{"formula": "LiSbTeO6", "sg": "R3", "xc": "r2SCAN", "effective hole mass mh* along the direction of largest mass [m_0]": 5.17, "energy separation between the highest and second-highest valence bands at the VBM k-point [eV]": 0.08, "smallest vertical energy difference between the electron band and the next band near the CB edge [eV]": 5.00, "minimum energy spacing between the highest and second-highest valence bands near the band edge [eV]": 0.00}
{"formula": "AuRbTe", "sg": "Pmma", "xc": "r²SCAN+rVV10", "effective hole mass mh* along the direction of largest mass [m_0]": 0.76, "hole DOS mass [m_0]": 0.75, "energy separation between the highest and second-highest valence bands at the VBM k-point [eV]": 0.60, "minimum energy spacing between the highest and second-highest valence bands near the band edge [eV]": 0.31}
{"formula": "CsAu (caesium auride)", "sg": "Fm-3m", "xc": "r2SCAN", "effective hole mass mh* along the direction of largest mass [m_0]": 0.846, "energy separation between the highest and second-highest valence bands at the VBM k-point [eV]": 1.10}
{"formula": "Ga2PbO4", "sg": "Ama2", "xc": "r2SCAN", "effective hole mass mh* along the direction of largest mass [m_0]": 20.3, "energy separation between the highest and second-highest valence bands at the VBM k-point [eV]": 0.52, "minimum energy separation to the next conduction band for states near the CBM [eV]": 1.02, "minimum energy spacing between the highest and second-highest valence bands near the band edge [eV]": 0.24}